Gd2SnO5 (Cm)
functional: r2SCAN+rVV10
cell volume V: 869.1 Å³
number of formula units Z: 8

CrF6Fe (R-3)
functional: HSE06
cell volume V (hexagonal axes, Z = 3): 310.1 Å³

O20Sn7Zr3 (P2/c)
functional: HSE06
unit cell volume: 720.0 Å³
number of atoms in the cell: 60

rock-salt SiC (Fm-3m)
functional: PBE
unit cell volume: 66.72 Å³
number of atoms in the cell: 8

CoCO3 (R-3c)
functional: r²SCAN
volume of the conventional unit cell (hexagonal axes): 277.6 Å³
number of formula units Z: 6

BCaO5Ru (C2/c)
functional: r²SCAN
unit cell volume (Z = 4): 332.2 Å³

Pd
functional: r²SCAN
unit cell volume (4 atoms): 59.88 Å³
volume per atom: 14.97 Å³

BrI3Rb4 (Pm-3m)
functional: optB88-vdW
unit cell volume: 380.3 Å³
number of atoms in the cell: 8

H6InLiRb2 (Fm-3m)
functional: PBEsol
volume of the conventional unit cell: 555.3 Å³
number of formula units Z: 4

O7Sc3Y2 (C2/m)
functional: r²SCAN
cell volume V: 284.2 Å³
number of atoms in the cell: 24

BaNiSn3 (I4mm)
functional: PET-OMat-S (machine-learned potential)
volume of the conventional unit cell (10 atoms): 261.8 Å³

gamma-O5Ti3
functional: r2SCAN+U
volume of the conventional unit cell: 348.8 Å³
number of formula units Z: 4
volume per atom: 10.90 Å³

Co2B (I4/mcm)
functional: PBEsol
cell volume V: 101.3 Å³
number of atoms in the cell: 12
volume per atom: 8.438 Å³

HgI3Li (Cmc21)
functional: r2SCAN+rVV10
cell volume V: 694.2 Å³
number of formula units Z: 4

rutile NbO2
functional: r²SCAN
conventional cell volume (6 atoms): 70.62 Å³
volume per atom: 11.77 Å³

Ba4I4S3Se (C2)
functional: HSE06
unit cell volume: 915.8 Å³
number of atoms in the cell: 24